Computed values

According to r2SCAN+SOC, FeNiPt (Amm2) has a magnetic hardness parameter κ of 0.58, an upper limit of the energy product of 340 kJ/m³ and a spin part of the magnetisation of 1.31 T.